| crystal | space group | system | functional | remark | result |
|---|---|---|---|---|---|
| iron aluminum fluoride FeAlF₆ | R-3 | - | r2SCAN+U shifted to the HSE06 gap | - | long-wavelength index of refraction 1.47; optical permittivity ε_opt 2.17; index of refraction at 589 nm 1.49; long-wavelength birefringence 0.003; 589 nm birefringence 0.004; Abbe number 49 |
| spinel cobalt ferrite | - | - | r2SCAN+U shifted to the HSE06 gap | - | α_dir(589 nm) 0.00 per μm; ideal solar cell efficiency for a 0.5 μm thick absorber with direct absorption only 5.5 % |
| YNb(PO₄)₂(SO₄) | Cc | - | HSE06 | - | calculated Eg (direct) 4.04 eV; calculated SOC-corrected band gap 4.03 eV |
| CaTiF6 | C2/m | - | r²SCAN | - | calculated energy gap 5.40 eV |
| Sc₅Sb₄As | I4/mmm | - | r²SCAN | - | plasma energy ħω_p 2.17 eV; root-mean-square Fermi velocity 5.64 ×10⁵ m/s; figure of merit ρ0λ 61.0 ×10⁻¹⁶ Ω m²; ωp,min 2.15 eV; plasma frequency along the direction where it is highest 2.23 eV; ρλ along the most favorable axis 57.2 ×10⁻¹⁶ Ω m² |
| ScIr₂In intermetallic | Fm-3m | - | TM | - | formation energy per atom -0.64 eV atom⁻¹ |
| ScTaO₄ (scandium tantalate) | Pnc2 | electron transport | r2SCAN + spin-orbit coupling | - | Seebeck coefficient at 900 K and a carrier concentration of 1e+18 cm⁻³ -756 μV K⁻¹; Seebeck coefficient at 900 K and a carrier concentration of 1e+19 cm⁻³ -558 μV K⁻¹; Seebeck coefficient at 900 K and a carrier concentration of 1e+20 cm⁻³ -362 μV K⁻¹; Seebeck coefficient at 900 K and a carrier concentration of 1e+21 cm⁻³ -182 μV K⁻¹ |
| C₁₃H₁₃F₃N₂O₂ | P-1 | - | r2SCAN+rVV10 shifted to the HSE06 gap | - | real part of the refractive index at 589 nm with the electric field 20° off the a axis 1.50; principal refractive index at 589 nm (22° from b) 1.88; n (λ = 589 nm, E at 28° to c) 1.93 |
| LaTeO | Cmce | - | r²SCAN | - | formation energy per atom -2.64 eV atom⁻¹ |
| Cs₃KGe₁₁Si₁₂ | Pm-3n | - | r2SCAN+rVV10 | - | volumetric mass density 4.38 g/cm3; atomization energy per atom 3.95 eV atom⁻¹; total DOS at the Fermi energy 0.352 per eV per atom |
| Ca7Pt2Au2 | Imm2 | - | r²SCAN | - | absorptive part of the interband relative permittivity at 3 eV 4.1; absorptive part of the interband relative permittivity at 5 eV 4.6 |
| Cu2ZnGeTe4 | I-42m | In substituting for Ge, 1 in 4 | PET-MAD-S 1.6 (machine-learned potential) | - | substitutional energy -0.92 eV |
| Ti₂O₃ (titanium(III) oxide) | Immm | gap: own, wavelength: 380, thickness: 30 | r2SCAN+U with independent particles and r2SCAN+U's gap, at long wavelengths | - | n(0) (IPA) 2.31; long-wavelength birefringence in the independent-particle approximation 0.063 |
| Y2IrZn | P21/m | - | r²SCAN | - | elastic stiffness constant C44 26.9 GPa; elastic stiffness constant C55 21.9 GPa; elastic stiffness constant C66 33.3 GPa; elastic stiffness constant C15 6.0 GPa; elastic stiffness constant C25 0.6 GPa; elastic stiffness constant C35 4.3 GPa |
| MnGa4 | Pnnm | - | SevenNet-0 (machine-learned potential) | not the ground state | lowest optical phonon frequency at Γ (imaginary shown as negative) -66.95 cm^-1 |
| scandium molybdenum nitride Sc₃MoN₄ | P2/c | (110) surface, thickness t = 7.9 Å | r²SCAN | - | specific surface energy 2.17 J m-2 |